Ta8Ni3Pt (Ibam) by PET-OMat-S (machine-learned potential) → cell volume 776.2 Å³, number of atoms in the cell 48
MgTiAu4 (Cmmm) by MACE-MPA-0 (machine-learned potential) → volume of the unit cell (12 atoms) 209.2 Å³
Zn3S4 (Fd-3m) by GGA-PBE → unit cell volume (Z = 8) 1063 Å³
BiPS2I2 (No. 6) by PET-OMat-S+D3(BJ) (machine-learned potential) → cell volume (Z = 1) 181.2 Å³, volume per atom 30.20 Å³
CaPd5 (No. 191) by PW91 → cell volume V 109.9 Å³, number of atoms in the cell 6
Mg3Al (Imm2) by r2SCAN meta-GGA → volume of the unit cell (8 atoms) 165.4 Å³
strontium sulphide (SrS) (No. 194) by r2SCAN meta-GGA → volume of the unit cell 111.8 Å³, number of formula units Z 2, volume per atom 27.94 Å³
B2 PdCu (No. 221) by SCAN → volume of the conventional unit cell 26.39 Å³, number of formula units Z 1
zirconium disilicide (ZrSi2) (No. 63) by PET-OMAD-S (machine-learned potential) → volume of the unit cell 195.6 Å³, number of formula units Z 4
K3CuFe2O5 (No. 1) by r2SCAN+rVV10 → unit cell volume 179.5 Å³, number of formula units Z 1, volume per atom 16.32 Å³
BaAc7Sb5Te2Se (No. 123) by r2SCAN+rVV10 → volume of the conventional unit cell 608.2 Å³, number of formula units Z 1, volume per atom 38.01 Å³
iron(II) selenide (FeSe) (No. 194) by rev-vdW-DF2 → conventional cell volume 61.27 Å³, number of atoms in the cell 4
AuAg2 (C2/m) by CHGNet 0.3.0 (machine-learned potential) → unit-cell volume (12 atoms) 215.6 Å³
YScInN3 (Imm2) by PET-OMAD-S (machine-learned potential) → unit cell volume 152.3 Å³, number of atoms in the cell 12
KCuH2 (No. 12) by GGA-PBEsol → unit-cell volume (16 atoms) 247.4 Å³
PdNiSn8 (No. 21) by GGA-PBE → unit-cell volume 495.3 Å³, number of formula units Z 2
La2SnSi3Sb2 (No. 69) by PET-OMat-S (machine-learned potential) → volume of the unit cell 771.9 Å³, number of formula units Z 4, volume per atom 24.12 Å³
LaGaGe (No. 187) by GGA-PBEsol → unit-cell volume 69.08 Å³, number of formula units Z 1
actinium(III) sulfide (Ac2S3) (No. 167) by r2SCAN meta-GGA → unit cell volume (hexagonal axes, Z = 6) 986.4 Å³, volume per atom 32.88 Å³
LiSr2CuN2 (P42/mnm) by r2SCAN meta-GGA → unit-cell volume (Z = 2) 211.7 Å³, volume per atom 17.64 Å³
SrV2P2O10 (Fdd2) by PBE+U → volume of the conventional unit cell (120 atoms) 1432 Å³
Pt6GeSi2 (No. 157) by PET-MAD-S 1.6 (machine-learned potential) → unit-cell volume (9 atoms) 136.6 Å³, volume per atom 15.18 Å³
BFO (BiFeO3) (No. 160) by PET-OMat-S (machine-learned potential) → unit cell volume (hexagonal axes) 202.5 Å³, number of atoms in the cell 15
W4S6TeSe (No. 6) by GFN1-xTB (tight binding) (remark: doubtful: it relaxed to a cell whose proportions differ from the given one's by over 8%) → unit cell volume 210.9 Å³, number of formula units Z 1, volume per atom 17.57 Å³